Within a learned potential, harmonic, on a structure that the potential relaxed and DFT didn't, tetragonal Ba4Sb2O [I4mm] is found to have an upper edge divided by lower edge of the lowest-frequency gap in the phonon spectrum computed with a machine-learning force field (1 without a gap) of 1.12, a MLIP zero-point energy E_ZPE of 20.2 meV per atom and a MLIP vibrational entropy S_vib at 298 K of 320.6 J/(mol K).